crystal, symmetry, theory, result
FePd₂O₆, P3̄1m, r²SCAN+rVV10, rms atomic displacement of iron per Cartesian direction at 0 K 0.041 angstrom; rms atomic displacement of palladium per Cartesian direction at 0 K 0.031 angstrom; rms atomic displacement of oxygen per Cartesian direction at 0 K 0.053 angstrom
Sr₂Co(BO₃)₂, C2/m, r²SCAN+U, rms atomic displacement of strontium per Cartesian direction at 0 K 0.040 angstrom; rms atomic displacement of cobalt per Cartesian direction at 0 K 0.041 angstrom; rms atomic displacement of boron per Cartesian direction at 0 K 0.052 angstrom; rms atomic displacement of oxygen per Cartesian direction at 0 K 0.058 angstrom
BiCoSeO₆, P3̄1c, r²SCAN+U, rms atomic displacement of bismuth per Cartesian direction at 0 K 0.032 angstrom; rms atomic displacement of cobalt per Cartesian direction at 0 K 0.034 angstrom; rms atomic displacement of selenium per Cartesian direction at 0 K 0.031 angstrom; rms atomic displacement of oxygen per Cartesian direction at 0 K 0.054 angstrom
Cs₃InO₃, P2₁/c, r²SCAN+rVV10, rms atomic displacement of cesium per Cartesian direction at 0 K 0.047 angstrom; rms atomic displacement of indium per Cartesian direction at 0 K 0.039 angstrom; rms atomic displacement of oxygen per Cartesian direction at 0 K 0.073 angstrom
NaBa₃PdO₆, R3̄c, r2SCAN meta-GGA, rms atomic displacement of sodium per Cartesian direction at 0 K 0.062 angstrom; rms atomic displacement of barium per Cartesian direction at 0 K 0.036 angstrom; rms atomic displacement of palladium per Cartesian direction at 0 K 0.031 angstrom; rms atomic displacement of oxygen per Cartesian direction at 0 K 0.060 angstrom
Cu₂In₂O₅, Pna2₁, r2SCAN meta-GGA, rms atomic displacement of copper per Cartesian direction at 0 K 0.041 angstrom; rms atomic displacement of indium per Cartesian direction at 0 K 0.033 angstrom; rms atomic displacement of oxygen per Cartesian direction at 0 K 0.054 angstrom
BaCaZnP₂, Cmc2₁, r²SCAN+rVV10, rms atomic displacement of barium per Cartesian direction at 0 K 0.041 angstrom; rms atomic displacement of calcium per Cartesian direction at 0 K 0.050 angstrom; rms atomic displacement of zinc per Cartesian direction at 0 K 0.048 angstrom; rms atomic displacement of phosphorus per Cartesian direction at 0 K 0.051 angstrom
Sr8Fe2Ru2O13, C2/m, r²SCAN+U, rms atomic displacement of strontium per Cartesian direction at 0 K 0.039 angstrom; rms atomic displacement of iron per Cartesian direction at 0 K 0.038 angstrom; rms atomic displacement of ruthenium per Cartesian direction at 0 K 0.033 angstrom; rms atomic displacement of oxygen per Cartesian direction at 0 K 0.060 angstrom
BaYInO₄, P2₁/c, r2SCAN meta-GGA, rms atomic displacement of barium per Cartesian direction at 0 K 0.038 angstrom; rms atomic displacement of yttrium per Cartesian direction at 0 K 0.036 angstrom; rms atomic displacement of indium per Cartesian direction at 0 K 0.032 angstrom; rms atomic displacement of oxygen per Cartesian direction at 0 K 0.060 angstrom
Rh₃Te₂, Cmcm, r2SCAN meta-GGA, rms atomic displacement of rhodium per Cartesian direction at 0 K 0.038 angstrom; rms atomic displacement of tellurium per Cartesian direction at 0 K 0.034 angstrom
Ca₄Bi₆O₁₃, Amm2, r2SCAN meta-GGA, rms atomic displacement of calcium per Cartesian direction at 0 K 0.048 angstrom; rms atomic displacement of bismuth per Cartesian direction at 0 K 0.032 angstrom; rms atomic displacement of oxygen per Cartesian direction at 0 K 0.063 angstrom
LiSr₃IrO₆, C2/c, r2SCAN meta-GGA, rms atomic displacement of lithium per Cartesian direction at 0 K 0.098 angstrom; rms atomic displacement of strontium per Cartesian direction at 0 K 0.038 angstrom; rms atomic displacement of iridium per Cartesian direction at 0 K 0.026 angstrom; rms atomic displacement of oxygen per Cartesian direction at 0 K 0.059 angstrom
CdZnSi₂As₄, I4̄, r2SCAN meta-GGA, rms atomic displacement of cadmium per Cartesian direction at 0 K 0.044 angstrom; rms atomic displacement of zinc per Cartesian direction at 0 K 0.049 angstrom; rms atomic displacement of silicon per Cartesian direction at 0 K 0.048 angstrom; rms atomic displacement of arsenic per Cartesian direction at 0 K 0.041 angstrom
CaPtIrO₆, P3̄1c, r2SCAN meta-GGA, rms atomic displacement of calcium per Cartesian direction at 0 K 0.048 angstrom; rms atomic displacement of platinum per Cartesian direction at 0 K 0.027 angstrom; rms atomic displacement of iridium per Cartesian direction at 0 K 0.027 angstrom; rms atomic displacement of oxygen per Cartesian direction at 0 K 0.054 angstrom
spinel Y₂MgS₄, -, r2SCAN meta-GGA, rms atomic displacement of yttrium per Cartesian direction at 0 K 0.041 angstrom; rms atomic displacement of magnesium per Cartesian direction at 0 K 0.059 angstrom; rms atomic displacement of sulfur per Cartesian direction at 0 K 0.052 angstrom
KSb₄F₁₃, I4̄, r2SCAN meta-GGA, rms atomic displacement of potassium per Cartesian direction at 0 K 0.071 angstrom; rms atomic displacement of antimony per Cartesian direction at 0 K 0.043 angstrom; rms atomic displacement of fluorine per Cartesian direction at 0 K 0.073 angstrom